Computed values

| crystal | space group | method | refractive index at long wavelengths | electronic permittivity | refractive index at 589 nm | birefringence at long wavelengths | birefringence at 589 nm | onset of direct absorption at 1 per μm [eV] |
|---|---|---|---|---|---|---|---|---|
| Na2SeS | P-6m2, No. 187 | r²SCAN shifted to the HSE06 gap | 2.07 | 4.30 | 2.22 | 0.502 | 0.703 | 1.79 |